Computed values

K3EuBi2S6 (C2/m, No. 12) | BEEF-vdW (remark: another spin order may be lower) | net magnetic moment 6.00 μB per formula unit
perovskite lanthanum rhodate | r2SCAN+rVV10 | magnetic moment 0.00 μB per formula unit
cubic Laves phase LuCo2 | r²SCAN | net magnetic moment per formula unit 2.18 μB
RbCoSbCl6 (P312, No. 149) | r2SCAN+U+rVV10 | magnetic moment 3.00 μB per formula unit
HfS2 (P-3m1) | r²SCAN | net magnetic moment 0.00 μB per formula unit
titanium(III) oxyfluoride (TiOF) (P2_1/c, No. 14) | r2SCAN+rVV10 (remark: the magnetic order is undecided) | total spin moment 1.00 μB/formula unit
ReBeB2 (P-6m2, No. 187) | r²SCAN | magnetic moment 0.00 μB/formula unit
Na2Te2O7 (Imma, No. 74) | r2SCAN+rVV10 | magnetic moment 0.00 μB per formula unit